When Ag2 Br6 Rh1 Tl1 (R-3) is calculated with r2SCAN+rVV10, the unit-cell volume (hexagonal axes, Z = 3) is 855.6 Å³.
When CsPbInCl6 (P312) is calculated with SevenNet-l3i5 (machine-learned potential), the unit-cell volume is 346.7 Å³ and the number of formula units Z is 1.
We ran PBE+U on Mn4CrGaO7 (P63/mmc) and found that its unit-cell volume is 329.7 Å³ and its number of atoms in the cell is 26.
When Sr2SI2 (R-3m) is calculated with r2SCAN+rVV10, the unit-cell volume (hexagonal axes, Z = 3) is 551.4 Å³.
We ran r²SCAN on Se1 Zr1 (Pnma) and found that its unit-cell volume (8 atoms) is 164.3 Å³.
When Cr1 N4 Ti1 W2 (P-6m2) is calculated with r²SCAN, the unit-cell volume is 78.15 Å³ and the number of formula units Z is 1.
We ran PET-OMat-S (machine-learned potential) on Ca1 Ga1 Li1 (P-6m2) and found that its unit-cell volume is 211.9 Å³, its number of atoms in the cell is 9 and its volume per atom is 23.55 Å³.
When Al2 Ga1 N2 P1 (P2_1) is calculated with PBEsol+D3, the unit-cell volume is 160.5 Å³, the number of atoms in the cell is 12 and the volume per atom is 13.37 Å³.
We ran r²SCAN on In2TeSe (P-6m2) and found that its unit-cell volume (8 atoms) is 271.8 Å³.
We ran PET-OMAD-S (machine-learned potential) on N8 Nb7 Ti1 (Pmmm) and found that its unit-cell volume (16 atoms) is 166.0 Å³.
When Au7 Pd1 (Fm-3m) is calculated with r²SCAN, the unit-cell volume is 549.4 Å³ and the number of formula units Z is 4.
We ran HSE06 on RbInBr4 (Pnna) and found that its unit-cell volume (24 atoms) is 999.8 Å³ and its volume per atom is 41.66 Å³.
When Cd5 Se1 Te4 (I-4) is calculated with Stillinger-Weber (force field), the unit-cell volume (20 atoms) is 652.7 Å³ and the volume per atom is 32.63 Å³.
When Hf7 Rh6 (R-3m) is calculated with GGA-PBEsol, the unit-cell volume (hexagonal axes) is 672.8 Å³ and the number of formula units Z is 3.
When B1 Ru4 Si1 Ti2 (P4/mmm) is calculated with r²SCAN, the unit-cell volume is 101.4 Å³ and the number of formula units Z is 1.
We ran r²SCAN on La1 P2 Pt6 Sr1 (P4mm) and found that its unit-cell volume is 183.0 Å³ and its number of atoms in the cell is 10.
When Al3 Ga1 P4 (Cm) is calculated with GGA-PBEsol, the unit-cell volume is 326.1 Å³, the number of formula units Z is 2 and the volume per atom is 20.38 Å³.
We ran HSE06 on Al1 In1 O2 (Cm) and found that its unit-cell volume is 298.2 Å³ and its number of atoms in the cell is 16.
We ran vdW-DF-cx on Cu2 Ga1 In1 O4 (P-3m1) and found that its unit-cell volume (8 atoms) is 100.5 Å³.
We ran GGA-PBEsol on Mo1 W1 Y2 (P4mm) and found that its unit-cell volume is 88.83 Å³ and its number of formula units Z is 1.
We ran r²SCAN on PtAgGa2 (Pmc21) and found that its unit-cell volume (8 atoms) is 134.0 Å³.
We ran r²SCAN on Ag2 Cd1 O4 (I4_1/amd) and found that its unit-cell volume is 402.9 Å³ and its number of atoms in the cell is 28.
When TlBiTe2 (R-3m) is calculated with rev-vdW-DF2, the unit-cell volume (hexagonal axes) is 422.0 Å³ and the number of atoms in the cell is 12.
When CaLa2Zn (P4/mmm) is calculated with GGA-PBEsol, the unit-cell volume is 125.9 Å³ and the number of formula units Z is 1.